DFT results

formula & space group & case & measured & method & entropy at 298.15 K [J/(mol K)] \\
\hline
alpha-B & R$\bar{3}$m & pressurized to 2.5 GPa & B (β, R-3m) at ambient pressure: standard entropy = 5.86 J/(mol K) (298.15 K) & DFT-PBEsol & 5.181 \\